{"compound": "CuTi6Se2", "space_group": "P-62m, No. 189", "method": "DFT (r2SCAN)", "mean Bader charge (Ti) [e]": 0.93, "mean Bader charge (Cu) [e]": -2.07, "mean Bader charge (Se) [e]": -1.75}
{"compound": "InPd6Y12", "space_group": "Im-3, No. 204", "method": "DFT (r2SCAN)", "mean Bader charge (Y) [e]": 1.27, "mean Bader charge (Pd) [e]": -2.03, "mean Bader charge (In) [e]": -2.60}
{"compound": "Sc4CNS2", "space_group": "P-3m1, No. 164", "method": "DFT (r2SCAN)", "mean Bader charge (Sc) [e]": 1.75, "mean Bader charge (C) [e]": -2.18, "mean Bader charge (N) [e]": -1.99, "mean Bader charge (S) [e]": -1.41}
{"compound": "La4MgZn2Ga", "space_group": "R-3m", "method": "DFT (r2SCAN)", "mean Bader charge (La) [e]": 1.03, "mean Bader charge (Mg) [e]": -0.01, "mean Bader charge (Zn) [e]": -1.28, "mean Bader charge (Ga) [e]": -1.56}
{"compound": "Ni2LuB2", "space_group": "C2/c, No. 15", "method": "DFT (r2SCAN)", "mean Bader charge (Lu) [e]": 1.74, "mean Bader charge (Ni) [e]": -0.34, "mean Bader charge (B) [e]": -0.53}
{"compound": "RhNiAg2O4", "space_group": "P2/m, No. 10", "method": "r2SCAN+U", "mean Bader charge (Ag) [e]": 0.53, "mean Bader charge (Ni) [e]": 1.36, "mean Bader charge (Rh) [e]": 1.55, "mean Bader charge (O) [e]": -1.00}
{"compound": "Na2Rh2GeSe6", "space_group": "C2/m", "method": "DFT (r2SCAN)", "mean Bader charge (Na) [e]": 0.85, "mean Bader charge (Rh) [e]": 0.39, "mean Bader charge (Ge) [e]": 1.01, "mean Bader charge (Se) [e]": -0.58}
{"compound": "RaLiB3S6", "space_group": "Cc, No. 9", "method": "DFT (r2SCAN)", "mean Bader charge (Li) [e]": 0.90, "mean Bader charge (Ra) [e]": 1.59, "mean Bader charge (B) [e]": 1.78, "mean Bader charge (S) [e]": -1.30}
{"compound": "HfSc7", "space_group": "Fm-3m, No. 225", "method": "DFT (r2SCAN)", "mean Bader charge (Hf) [e]": -3.45}
{"compound": "La2Au4Ga3Ge", "space_group": "P-4m2", "method": "DFT (r2SCAN)", "mean Bader charge (La) [e]": 1.65, "mean Bader charge (Au) [e]": -1.08, "mean Bader charge (Ga) [e]": 0.32, "mean Bader charge (Ge) [e]": 0.06}
{"compound": "LiMgAuS2", "space_group": "Pccm", "method": "DFT (r2SCAN)", "mean Bader charge (Li) [e]": 0.91, "mean Bader charge (Mg) [e]": 1.68, "mean Bader charge (Au) [e]": -0.15, "mean Bader charge (S) [e]": -1.22}
{"compound": "Ir2TaHfLa", "space_group": "I-4m2, No. 119", "method": "DFT (r2SCAN)", "mean Bader charge (La) [e]": 1.50, "mean Bader charge (Hf) [e]": 1.52, "mean Bader charge (Ta) [e]": 1.11, "mean Bader charge (Ir) [e]": -2.06}
{"compound": "GaRu5Hf2Si2", "space_group": "P4/mbm, No. 127", "method": "DFT (r2SCAN)", "mean Bader charge (Hf) [e]": 1.75, "mean Bader charge (Ru) [e]": -1.07, "mean Bader charge (Ga) [e]": 0.36, "mean Bader charge (Si) [e]": 0.74}
{"compound": "elpasolite GaKRb2F6", "space_group": "Fm-3m, No. 225", "method": "DFT (r2SCAN)", "mean Bader charge (Rb) [e]": 0.92, "mean Bader charge (K) [e]": 0.88, "mean Bader charge (Ga) [e]": 2.18, "mean Bader charge (F) [e]": -0.82}
{"compound": "InPtRuZr", "space_group": "I-4m2, No. 119", "method": "DFT (r2SCAN)", "mean Bader charge (Zr) [e]": 1.71, "mean Bader charge (Ru) [e]": -0.82, "mean Bader charge (Pt) [e]": -1.38, "mean Bader charge (In) [e]": 0.49}
{"compound": "Cd3(BO3)2 (cadmium orthoborate)", "space_group": "Pnnm, No. 58", "method": "DFT (r2SCAN)", "mean Bader charge (Cd) [e]": 1.37, "mean Bader charge (B) [e]": 2.40, "mean Bader charge (O) [e]": -1.49}